DFT results

When Ag2NiW3 (P4/mmm) (lattice parameters set to W3Ir2Ni values) is calculated with HSE03, the calculated E_gap is 0.0 eV.

We ran rSCAN on BiLaRb2S4 (P2/m) (P = 1 GPa) and found that its calculated E_gap is 2.3 eV.

We ran MVS on Ga2MgN4Si (I-42m) (-3% isotropic strain within the (001) plane) and found that its calculated E_gap is 3.9 eV.

When Zr2NTe (P63/mmc) is calculated with DFT (LDA), the calculated E_gap is 0.0 eV.

When BaBi2F12 (P-1) is calculated with DFT-HSE06, the calculated E_gap is 4.8 eV.

We ran DFT-HSE06 on the (010) surface of AuGaSe2 (Pna21) (12.8 Å film) and found that its calculated E_gap is 2.5 eV.

When Li2BaS2 (I4/mmm) is calculated with DFT-PBEsol, the calculated E_gap is 1.8 eV.

We ran r2SCAN+U+rVV10 on Br3ClMo (C2/m) and found that its calculated E_gap is 0.0 eV.

When C3Se8 (P-1) (P = 2 GPa) is calculated with HSE06+D3(BJ), the calculated E_gap is 1.6 eV.

We ran DFT-HSE06 on FeRuScZr (110) (F-43m) (4.5-Å-thick slab) and found that its calculated E_gap is 0.0 eV.

We ran DFT-HSE06 on CI2Lu2 (P-3m1) and found that its calculated E_gap is 1.1 eV.

When InPt2Rh (I4/mmm) is calculated with DFT-HSE06, the calculated E_gap is 0.0 eV.